DFT results

TM run on CaHfF6 (space group Fm-3m) finished: unit-cell volume (32 atoms) = 614.5 Å³
r2SCAN run on Mn2CoGa (space group No. 166) finished: unit-cell volume (hexagonal axes) = 616.3 Å³, number of formula units Z = 12